Calculated properties

- rhombohedral PdCuSiGe3 [R3m]: DFT-PBE unit cell volume (hexagonal axes, 18 atoms) 315.3 Å³, volume per atom 17.52 Å³
- cubic RbNaZrF6 [F-43m]: r²SCAN0 unit cell volume (36 atoms) 629.3 Å³
- tetragonal Y2Sc2CSb2 [I4/mmm]: PET-OMAD-S (machine-learned potential) cell volume (Z = 2) 306.1 Å³
- CaBiO2I [Cmcm]: hybrid DFT (HSE06) unit cell volume (20 atoms) 435.2 Å³
- tetragonal YCoGe [P4/nmm]: PET-OMat-S (machine-learned potential) cell volume V (6 atoms) 109.7 Å³
- cubic Ca3HgN [Pm-3m]: DFT (r2SCAN) cell volume V (Z = 1) 116.2 Å³, volume per atom 23.24 Å³
- hexagonal MoGe3P5 [P63/mmc]: r²SCAN+rVV10 conventional cell volume 716.8 Å³, number of atoms in the cell 36, volume per atom 19.91 Å³
- Zn5Al18O32 [R3m]: hybrid DFT (HSE06) volume of the conventional unit cell (hexagonal axes, Z = 3) 1543 Å³
- monoclinic Ra2LaOsO6 [Pc]: DFT (r2SCAN) cell volume V (20 atoms) 339.2 Å³, volume per atom 16.96 Å³
- MgRhBi [P21/c]: r²SCAN+rVV10 cell volume 243.2 Å³, number of atoms in the cell 12
- rhombohedral Sc4IrCuZn2 [R-3m]: DFT-PBEsol unit cell volume (hexagonal axes, 24 atoms) 410.3 Å³
- Rb2NaP [P63/mmc]: r²SCAN+rVV10 cell volume V 264.4 Å³, number of atoms in the cell 8, volume per atom 33.05 Å³
- cubic BeGa2O4 [Fd-3m]: DFT (r2SCAN) cell volume V (56 atoms) 501.8 Å³
- cubic Nb3Se [Pm-3n]: mBEEF conventional cell volume 132.1 Å³, number of formula units Z 2
- tetragonal GdPdSn2 [P4/nmm]: DFT-PBEsol volume of the unit cell (Z = 2) 180.5 Å³
- orthorhombic SrPdAg [Imma]: PET-OMat-S (machine-learned potential) conventional cell volume (12 atoms) 269.2 Å³
- WAg2Cu [P4/mmm]: SG4 cell volume 59.82 Å³, number of atoms in the cell 4
- tetragonal PdNiSn4 [P4/mmm]: SevenNet-l3i5 (machine-learned potential) cell volume (Z = 1) 132.9 Å³, volume per atom 22.15 Å³
- GeCuPF [P4/mmm]: DFT-PBEsol unit cell volume 57.86 Å³, number of atoms in the cell 4
- rhombohedral KLiNb2O6 [R3]: DFT (LDA) cell volume (hexagonal axes) 428.0 Å³, number of formula units Z 3
- tetragonal Sr23Ca9O32 [P4/mmm]: r²SCAN0 unit cell volume 1030 Å³, number of atoms in the cell 64
- tetragonal GeSi2N4 [I-42d]: SevenNet-l3i5 (machine-learned potential) volume of the conventional unit cell (28 atoms) 288.9 Å³
- tetragonal HfZrCo2As2 [P-4m2]: DFT (r2SCAN) conventional cell volume (6 atoms) 96.88 Å³, volume per atom 16.15 Å³
- monoclinic Sn3SSe2 [C2/c]: PET-OMAD-S (machine-learned potential) unit cell volume (24 atoms) 609.8 Å³